First-principles data

compound, space group, method, result
NiSi2, I4/mcm, r2SCAN, unit cell volume 146.1 Å³; number of atoms in the cell 12
CsSCN, Pnma, r²SCAN+rVV10, unit cell volume (16 atoms) 407.0 Å³
MoCo2IrSi5, No. 8, r2SCAN, volume of the conventional unit cell (18 atoms) 251.4 Å³
BaAs2, No. 7, r2SCAN, unit cell volume (18 atoms) 543.2 Å³
BaSe3, No. 113, r²SCAN+rVV10, cell volume V (8 atoms) 225.4 Å³; volume per atom 28.17 Å³
In5Te3, No. 63, r²SCAN+rVV10, unit cell volume (Z = 4) 946.6 Å³
Li6CuVF12, No. 148, PBE+U, "unit cell volume (hexagonal axes, Z = 3) 659.4 Å³"
orthorhombic CsPbBr3, No. 62, PET-OMAD-S (machine-learned potential), cell volume V (Z = 4) 732.1 Å³
chalcopyrite AgAlTe2, -, r²SCAN+rVV10, unit-cell volume (Z = 4) 483.7 Å³
Na3Pd3In2, P-62m, r2SCAN, unit cell volume (Z = 1) 158.1 Å³
DyMoO4, No. 141, PBEsol, volume of the unit cell 345.5 Å³; number of formula units Z 4
MnO, No. 186, r2SCAN, volume of the unit cell 108.8 Å³; number of atoms in the cell 8; volume per atom 13.60 Å³
Ti4MoCu3, No. 123, MACE-MPA-0 (machine-learned potential), volume of the conventional unit cell (8 atoms) 119.3 Å³
RbCuMn3S4, No. 10, r2SCAN, volume of the conventional unit cell (18 atoms) 449.8 Å³
Pb3Zr2TiO9, No. 8, PBE, volume of the unit cell 428.8 Å³; number of formula units Z 2; volume per atom 14.29 Å³
InB4NAs4, No. 160, PBE0, volume of the unit cell (hexagonal axes) 421.8 Å³; number of formula units Z 3; volume per atom 14.06 Å³
ringwoodite (Mg2SiO4), -, SevenNet-0 (machine-learned potential), unit cell volume (56 atoms) 542.5 Å³
PdCu7, No. 225, PBEsol, volume of the conventional unit cell 377.4 Å³; number of formula units Z 4
MgS, P3m1, PET-OMat-S+D3(BJ) (machine-learned potential), unit-cell volume 356.0 Å³; number of atoms in the cell 16
MgBeTe2, No. 122, HSE06+D3, volume of the conventional unit cell 417.9 Å³; number of formula units Z 4
Rb3Mn2H9, No. 167, r2SCAN, cell volume (hexagonal axes) 1355 Å³; number of formula units Z 6
alpha-NaCoO2, -, LDA, cell volume (hexagonal axes) 106.7 Å³; number of formula units Z 3; volume per atom 8.891 Å³
In4AlAs5, R3m, PBEsol, unit-cell volume (hexagonal axes) 811.9 Å³; number of formula units Z 3
TaRhGe, No. 216, r2SCAN, cell volume V 208.9 Å³; number of atoms in the cell 12